First-principles data

r2SCAN predicts that Ta2MnRu (space group P4/mmm) has a g(EF) of 0.67 per eV per atom. r2SCAN predicts that AuPt3Sn6 (space group R-3m) has a g(EF) of 0.30 per eV per atom. r2SCAN predicts that C14 Cr2Hf has a g(EF) of 0.57 per eV per atom. r2SCAN gives VWFe (space group P4/nmm) a g(EF) of 0.44 per eV per atom.